When SrNa2O2 [P-3m1] is calculated with r²SCAN, of the electrons alone, at long wavelengths, the refractive index is 1.761 and the birefringence is 0.023.
We ran r²SCAN, of the electrons alone, at long wavelengths on Sc2Ba3Te2O12 [Pn-3m] and found that its refractive index is 2.011 and its birefringence is 0.000.
We ran r²SCAN0, of the electrons alone, at long wavelengths on Tm10Zr4O23 [Amm2] and found that its refractive index is 1.812 and its birefringence is 0.047.